Simulation summary

Nb$_2$Co$_3$Si (P6$_3$/mmc)
functional: DFT-r2SCAN
modulus of the cobalt nuclear quadrupole coupling e²Qq/h: 15.9 MHz
highest pure quadrupole resonance frequency of cobalt: 3.17 MHz
EFG V$_{zz}$ (Si): -1.75 ×10²¹ V/m²
η$_Q$(Si): 0.00

NaLi$_3$Np$_2$Se$_6$ (C2/m)
functional: r²SCAN shifted to the HSE06 gap
calculated E$_{onset}$ − E$_g$: 0.04 eV
direct absorption onset at α = 10 μm⁻¹: 2.43 eV
optical absorption coefficient for vertical transitions at a wavelength of 589 nm: 6.3 per μm
ideal solar conversion efficiency of a 0.5 micron thick PV cell without phonon-assisted absorption: 27.7 %

CaPd4 (Imma)
functional: DFT-r2SCAN
EFG V$_{zz}$ (Ca): 0.53 ×10²¹ V/m²
η$_Q$(Ca): 0.37
modulus of the calcium nuclear quadrupole coupling e²Qq/h: 0.519 MHz
highest pure quadrupole resonance frequency of calcium: 0.110 MHz

Li$_2$CdSb (Fm$\bar{3}$m)
functional: DFT-r2SCAN
L*: 79
colour parameter a*: -8
b*: -6
CIELAB chroma C*: 10